DFT results

* CaF2-type PtGa2: r²SCAN heat capacity Cv at 50 K 28.8 J/(mol K), heat capacity Cv at 100 K 54.9 J/(mol K), heat capacity Cv at 200 K 68.7 J/(mol K), heat capacity Cv at 298 K 72.0 J/(mol K), heat capacity Cv at 600 K 74.1 J/(mol K), heat capacity Cv at 1000 K 74.7 J/(mol K)
* MnGaF5 (C2/c): r²SCAN+U heat capacity Cv at 50 K 31.5 J/(mol K), heat capacity Cv at 100 K 75.6 J/(mol K), heat capacity Cv at 200 K 125.3 J/(mol K), heat capacity Cv at 298 K 147.0 J/(mol K), heat capacity Cv at 600 K 166.6 J/(mol K), heat capacity Cv at 1000 K 171.5 J/(mol K)
* Mn3TeO6 (R-3): r²SCAN+U heat capacity Cv at 50 K 27 J/(mol K), heat capacity Cv at 100 K 83 J/(mol K), heat capacity Cv at 200 K 158 J/(mol K), heat capacity Cv at 298 K 195 J/(mol K), heat capacity Cv at 600 K 233 J/(mol K), heat capacity Cv at 1000 K 243 J/(mol K)
* CuAl3P2Se2 (P-4m2): r²SCAN heat capacity Cv at 50 K 40.0 J/(mol K), heat capacity Cv at 100 K 91.2 J/(mol K), heat capacity Cv at 200 K 150.4 J/(mol K), heat capacity Cv at 298 K 173.6 J/(mol K), heat capacity Cv at 600 K 192.0 J/(mol K), heat capacity Cv at 1000 K 196.8 J/(mol K)
* GaNbO4 (gallium niobate) (Pnc2): r²SCAN heat capacity Cv at 50 K 12.0 J/(mol K), heat capacity Cv at 100 K 39.6 J/(mol K), heat capacity Cv at 200 K 85.8 J/(mol K), heat capacity Cv at 298 K 111.0 J/(mol K), heat capacity Cv at 600 K 137.4 J/(mol K), heat capacity Cv at 1000 K 145.2 J/(mol K)
* CaRuF6 (R-3): r²SCAN heat capacity Cv at 50 K 40.0 J/(mol K), heat capacity Cv at 100 K 88.0 J/(mol K), heat capacity Cv at 200 K 142.4 J/(mol K), heat capacity Cv at 298 K 167.2 J/(mol K), heat capacity Cv at 600 K 189.6 J/(mol K), heat capacity Cv at 1000 K 196.0 J/(mol K)
* NaBa4CuO4(CO3)2 (I-42m): r²SCAN heat capacity Cv at 50 K 92 J/(mol K), heat capacity Cv at 100 K 193 J/(mol K), heat capacity Cv at 200 K 286 J/(mol K), heat capacity Cv at 298 K 333 J/(mol K), heat capacity Cv at 600 K 400 J/(mol K), heat capacity Cv at 1000 K 428 J/(mol K)
* YNi4As2 (P42/mnm): r²SCAN heat capacity Cv at 50 K 39.9 J/(mol K), heat capacity Cv at 100 K 105.7 J/(mol K), heat capacity Cv at 200 K 151.9 J/(mol K), heat capacity Cv at 298 K 163.8 J/(mol K), heat capacity Cv at 600 K 171.5 J/(mol K), heat capacity Cv at 1000 K 173.6 J/(mol K)
* BaSrZnN2 (I4mm): r²SCAN heat capacity Cv at 50 K 38.0 J/(mol K), heat capacity Cv at 100 K 73.0 J/(mol K), heat capacity Cv at 200 K 99.0 J/(mol K), heat capacity Cv at 298 K 109.5 J/(mol K), heat capacity Cv at 600 K 120.0 J/(mol K), heat capacity Cv at 1000 K 123.0 J/(mol K)
* C4H13NO6P2Zn (P-1): r²SCAN+rVV10 heat capacity Cv at 50 K 54 J/(mol K), heat capacity Cv at 100 K 119 J/(mol K), heat capacity Cv at 200 K 211 J/(mol K), heat capacity Cv at 298 K 278 J/(mol K), heat capacity Cv at 600 K 424 J/(mol K), heat capacity Cv at 1000 K 526 J/(mol K)
* MgZr4N5 (I4/m): r²SCAN heat capacity Cv at 50 K 16 J/(mol K), heat capacity Cv at 100 K 68 J/(mol K), heat capacity Cv at 200 K 150 J/(mol K), heat capacity Cv at 298 K 193 J/(mol K), heat capacity Cv at 600 K 233 J/(mol K), heat capacity Cv at 1000 K 243 J/(mol K)
* BaYCuCoO5 (P4mm): r²SCAN+U heat capacity Cv at 50 K 31.5 J/(mol K), heat capacity Cv at 100 K 85.5 J/(mol K), heat capacity Cv at 200 K 154.8 J/(mol K), heat capacity Cv at 298 K 185.4 J/(mol K), heat capacity Cv at 600 K 213.3 J/(mol K), heat capacity Cv at 1000 K 220.5 J/(mol K)
* MnFe2Co3 (P4/mmm): r²SCAN heat capacity Cv at 50 K 13.2 J/(mol K), heat capacity Cv at 100 K 64.2 J/(mol K), heat capacity Cv at 200 K 117.6 J/(mol K), heat capacity Cv at 298 K 133.8 J/(mol K), heat capacity Cv at 600 K 145.8 J/(mol K), heat capacity Cv at 1000 K 148.2 J/(mol K)
* beta-mercuric chromate (HgCrO4): r²SCAN heat capacity Cv at 50 K 36.0 J/(mol K), heat capacity Cv at 100 K 63.6 J/(mol K), heat capacity Cv at 200 K 95.4 J/(mol K), heat capacity Cv at 298 K 113.4 J/(mol K), heat capacity Cv at 600 K 136.2 J/(mol K), heat capacity Cv at 1000 K 144.0 J/(mol K)
* Pd3TlH (Pm-3m): r²SCAN heat capacity Cv at 50 K 47.5 J/(mol K), heat capacity Cv at 100 K 82.0 J/(mol K), heat capacity Cv at 200 K 106.5 J/(mol K), heat capacity Cv at 298 K 115.0 J/(mol K), heat capacity Cv at 600 K 122.0 J/(mol K), heat capacity Cv at 1000 K 123.5 J/(mol K)
* Tl4PbI6 (Pbam): r²SCAN+rVV10 heat capacity Cv at 50 K 221 J/(mol K), heat capacity Cv at 100 K 258 J/(mol K), heat capacity Cv at 200 K 271 J/(mol K), heat capacity Cv at 298 K 273 J/(mol K), heat capacity Cv at 600 K 274 J/(mol K), heat capacity Cv at 1000 K 274 J/(mol K)
* SrCaZnP2 (Cmc21): r²SCAN heat capacity Cv at 50 K 31.0 J/(mol K), heat capacity Cv at 100 K 73.0 J/(mol K), heat capacity Cv at 200 K 106.5 J/(mol K), heat capacity Cv at 298 K 116.0 J/(mol K), heat capacity Cv at 600 K 122.5 J/(mol K), heat capacity Cv at 1000 K 124.0 J/(mol K)
* Sr2CuWO6 (I4/m): r²SCAN heat capacity Cv at 50 K 43 J/(mol K), heat capacity Cv at 100 K 101 J/(mol K), heat capacity Cv at 200 K 168 J/(mol K), heat capacity Cv at 298 K 201 J/(mol K), heat capacity Cv at 600 K 234 J/(mol K), heat capacity Cv at 1000 K 244 J/(mol K)
* Ba2SrO3 (Fddd): r²SCAN heat capacity Cv at 50 K 44.4 J/(mol K), heat capacity Cv at 100 K 91.8 J/(mol K), heat capacity Cv at 200 K 127.8 J/(mol K), heat capacity Cv at 298 K 138.6 J/(mol K), heat capacity Cv at 600 K 147.0 J/(mol K), heat capacity Cv at 1000 K 148.8 J/(mol K)
* RhAsS (P213): r²SCAN heat capacity Cv at 50 K 8.1 J/(mol K), heat capacity Cv at 100 K 30.9 J/(mol K), heat capacity Cv at 200 K 57.0 J/(mol K), heat capacity Cv at 298 K 65.7 J/(mol K), heat capacity Cv at 600 K 72.3 J/(mol K), heat capacity Cv at 1000 K 73.8 J/(mol K)
* VN (vanadium nitride) (I41md): r²SCAN heat capacity Cv at 50 K 0.6 J/(mol K), heat capacity Cv at 100 K 5.2 J/(mol K), heat capacity Cv at 200 K 21.6 J/(mol K), heat capacity Cv at 298 K 32.6 J/(mol K), heat capacity Cv at 600 K 44.4 J/(mol K), heat capacity Cv at 1000 K 47.8 J/(mol K) [lab value: VN (Fm-3m): heat capacity = 9.08 cal/(mol K) (298.15 K, low-temperature calorimetry)]
* 4Ha-niobium diselenide (NbSe2): r²SCAN+rVV10 heat capacity Cv at 50 K 18.3 J/(mol K), heat capacity Cv at 100 K 45.0 J/(mol K), heat capacity Cv at 200 K 64.8 J/(mol K), heat capacity Cv at 298 K 69.9 J/(mol K), heat capacity Cv at 600 K 73.5 J/(mol K), heat capacity Cv at 1000 K 74.4 J/(mol K) [lab value: NbSe2 (P63/mmc): heat capacity = 73.52 J/(mol K) (298.15 K)]
* InF4 (C2/m): r²SCAN+rVV10 heat capacity Cv at 50 K 31.5 J/(mol K), heat capacity Cv at 100 K 58.5 J/(mol K), heat capacity Cv at 200 K 90.5 J/(mol K), heat capacity Cv at 298 K 105.0 J/(mol K), heat capacity Cv at 600 K 118.5 J/(mol K), heat capacity Cv at 1000 K 122.5 J/(mol K)
* CrSiAsO (Pmc21): r²SCAN heat capacity Cv at 50 K 15.2 J/(mol K), heat capacity Cv at 100 K 41.6 J/(mol K), heat capacity Cv at 200 K 69.6 J/(mol K), heat capacity Cv at 298 K 82.0 J/(mol K), heat capacity Cv at 600 K 94.0 J/(mol K), heat capacity Cv at 1000 K 97.6 J/(mol K)